DFT results

r²SCAN+SOC predicts that orthorhombic Cs2Ca2H2Cl3F (space group No. 63) has an energy per atom referenced to the Fmmm atomic arrangement of -1.948 meV/atom.
HSE06 hybrid DFT predicts that the beryllium–scandium complex (Be_{Si}–Sc_{Si}) in 4H-SiC (space group No. 186) (remark: Be_Si–Sc_Si can rearrange into a lower defect) has a (0/−) level relative to the valence band maximum of 0.42 eV, a (0/−) level's depth below the conduction band minimum of 2.72 eV, a (−/2−) level relative to the valence band maximum of 1.28 eV, a (−/2−) level's depth below the conduction band minimum of 1.86 eV, a (2−/3−) level relative to the valence band maximum of 2.04 eV and a (2−/3−) level's depth below the conduction band minimum of 1.10 eV.
r2SCAN meta-GGA predicts that CaY2ScSe4 (space group P2/m) has a light transmittance τv of a 10 nm layer of 87 %, an energy width ΔE of the hyperbolic window of 0.00 eV and a mean imaginary part of the interband dielectric function from 800 to 2500 nm of 8.1.
r2SCAN meta-GGA gives orthorhombic BaCuIn2 (space group No. 63) an elastic tensor component C44 of 17.1 GPa, an elastic tensor component C55 of 37.7 GPa and an elastic tensor component C66 of 20.1 GPa.
r2SCAN meta-GGA predicts that the O 1s level in monoclinic Al2Ge2O7 (space group No. 15) (reference: IrO2, in space group 136) has a binding energy EB (E_VBM = 0) of 529.07 eV, a core-level shift of -0.93 eV, an initial-state contribution to the binding energy shift of -3.50 eV and a core-level shift due to final-state effects of 2.57 eV.
r2SCAN meta-GGA gives tetragonal WPd6Al (space group No. 123) an interband contribution to ε2 at 3 eV of 18 and an interband contribution to ε2 at 5 eV of 6.6.
r²SCAN+rVV10 gives trigonal CrPoBr (space group No. 156) a net magnetization of 0.42 T.
PBEsol+DMFT gives gallium incorporated on the iron sublattice (Ga_{Fe}) in cubic BaFeO3 (1 in every 7 substituted) a largest long-lived d-shell local moment in the paramagnetic state of 3.671 μB and a highest instantaneous on-site magnetic moment of the d electrons of 3.834 μB.